DFT results

When a random alloy of Ti0.1Hf0.9S3 (P2_1/m) is calculated with HSE06, the gap from the valence-band maximum to the Γ-point conduction-band edge is 1.91 eV, the energy gap to the conduction band edge at the zone-boundary point k = (0.5, 0, 0) is 2.25 eV and the energy gap to the conduction band edge at the zone-boundary point k = (0.5, 0, −0.5) is 2.30 eV.

When a random alloy of Pb0.762Ba0.238TiO3 (P4mm) is calculated with HSE06, the gaps to the conduction edge at other points (Z) is 3.24 eV.

We ran HSE06 on a random alloy of Cu2ZnGe0.25Sn0.75S4 (I-42m) and found that its energy gap to the conduction band edge at the zone-boundary point k = (0.5, 0.5, 0) is 1.63 eV.

When a random alloy of GeTe0.125Se0.875 (Pnma) is calculated with HSE06, the energy of the lowest conduction band near the k-point (0, 0.38, 0) above the valence-band top is 1.40 eV, the energy of the lowest conduction band near the k-point (0, 0.31, 0.23) above the valence-band top is 1.44 eV, the energy gap to the conduction band edge at the zone-boundary point k = (0, 0.5, 0) is 1.59 eV, the energy of the lowest conduction band near the k-point (0, 0, 0.47) above the valence-band top is 1.70 eV and the energy of the lowest conduction band near the k-point (0, 0, 0.32) above the valence-band top is 1.80 eV.

When a random alloy of Sn0.107Ge0.893S (Pnma) is calculated with HSE06, the energy of the lowest conduction band near the k-point (0, 0.48, 0.09) above the valence-band top is 1.81 eV and the energy of the lowest conduction band near the k-point (0, 0.38, 0.22) above the valence-band top is 1.83 eV.